Computed values

We ran DFT-r2SCAN on V5MoAl2 (space group P-4m2) and found that its Curie Weiss temperature is 108 K. When NaV2Cl6 (space group C2/m) is calculated with r2SCAN+U, the quadrupole coupling size (V) is 4.32 MHz and the highest NQR line (V) is 0.845 MHz. When Sc₂AlSn₂ (space group #71) is calculated with DFT-r2SCAN, the colour CIELAB (L*) is 76, the colour CIELAB (a*) is 2, the colour CIELAB (b*) is 3 and the colour CIELAB (C*) is 3. We ran DFT-PBEsol on CdIn4As4Se (space group R3m) and found that its shear modulus (Hill average) is 23.71 GPa, its Young's modulus (Hill average) is 62.12 GPa, its elastic constant C11 is 91.84 GPa, its elastic constant C12 is 38.99 GPa, its elastic constant C13 is 32.85 GPa and its elastic constant C33 is 97.95 GPa.